crystal & symmetry & theory & result \\
\hline
orthorhombic ZnGa₂O₄ (zinc gallate) & #63 & r2SCAN+D3(BJ)-ATM & volume of the conventional unit cell (Z = 4) 263.2 Å³ \\
monoclinic Ti₄N₃ & #12 & r2SCAN meta-GGA & volume of the conventional unit cell 150.2 Å³; number of formula units Z 2 \\
monoclinic MgTeO₄ & #13 & r2SCAN meta-GGA & volume of the conventional unit cell 131.3 Å³; number of atoms in the cell 12; volume per atom 10.94 Å³ \\
rhombohedral NiCo₃Ta₂ & #166 & SevenNet-l3i5 (machine-learned potential) & volume of the conventional unit cell (hexagonal axes) 228.5 Å³; number of formula units Z 3 \\
rhombohedral Sc₂SeTe & #160 & DFT-LDA & volume of the conventional unit cell (hexagonal axes, 12 atoms) 259.5 Å³ \\
Ir7Al3 & C2/m & r2SCAN meta-GGA & volume of the conventional unit cell 279.4 Å³; number of atoms in the cell 20; volume per atom 13.97 Å³ \\
γ-titanium aluminide & - & r2SCAN meta-GGA & volume of the conventional unit cell 32.11 Å³; number of formula units Z 1 \\
orthorhombic Ni₂CoFe₆Si₃ & #44 & GGA-PBEsol & volume of the conventional unit cell 257.5 Å³; number of atoms in the cell 24; volume per atom 10.73 Å³ \\
diamond-cubic germanium & - & GGA-PBEsol & volume of the conventional unit cell (8 atoms) 182.4 Å³; volume per atom 22.80 Å³ \\
ferroelectric orthorhombic hafnium oxide & - & GGA-PBE & volume of the conventional unit cell (12 atoms) 136.1 Å³; volume per atom 11.35 Å³ \\
TaRuN2 & P-6 & rev-vdW-DF2 & volume of the conventional unit cell 133.4 Å³; number of atoms in the cell 12 \\
monoclinic VHgAgO₄ & #5 & r2SCAN+rVV10 & volume of the conventional unit cell 388.1 Å³; number of atoms in the cell 28 \\